Computed values

tetragonal Cu2ZnO4 in I41/amd; MACE-MPA-0 (machine-learned potential); unit cell volume 329.3 Å³; number of atoms in the cell 28
tetragonal VPt8 in I4/mmm; r²SCAN; unit cell volume 269.4 Å³; number of formula units Z 2
BaTiO3 in Amm2; LDA; unit cell volume 124.5 Å³; number of atoms in the cell 10
β-PtAl; PBEsol; unit cell volume (Z = 1) 28.67 Å³
monoclinic Ga2BNP2 in Cm; LDA; unit cell volume 165.6 Å³; number of formula units Z 2
orthorhombic Ti3Ir2NiInAl2 in Amm2; r²SCAN; unit cell volume 275.3 Å³; number of atoms in the cell 18; volume per atom 15.30 Å³
Ti3Ni4Ge4 in Immm; r²SCAN; unit cell volume 301.4 Å³; number of atoms in the cell 22
monoclinic PdMoO4 in P2/c; r²SCAN; unit cell volume 137.7 Å³; number of atoms in the cell 12; volume per atom 11.47 Å³
GeHfO3 in R3m; PBEsol; unit cell volume (hexagonal axes) 209.3 Å³; number of atoms in the cell 15; volume per atom 13.95 Å³
cubic TaMn2Al in Fm-3m; MACE-MPA-0 (machine-learned potential); unit cell volume (16 atoms) 216.6 Å³; volume per atom 13.54 Å³
rhombohedral CdPtF6 in R-3; PBEsol; unit cell volume (hexagonal axes, Z = 3) 335.9 Å³
Hg2Ga2S5 in C2; r²SCAN; unit cell volume (18 atoms) 424.4 Å³; volume per atom 23.58 Å³
fcc Ni; optB86b-vdW; unit cell volume (4 atoms) 42.43 Å³
orthorhombic Mo2Rh4CoNi in Ima2; r²SCAN; unit cell volume (32 atoms) 426.9 Å³; volume per atom 13.34 Å³
monoclinic Na2N2Cl in C2/m; LDA; unit cell volume 155.3 Å³; number of formula units Z 2; volume per atom 15.53 Å³
orthorhombic Mo2AlRh in Cmmm; MS-PBEl; unit cell volume 118.1 Å³; number of atoms in the cell 8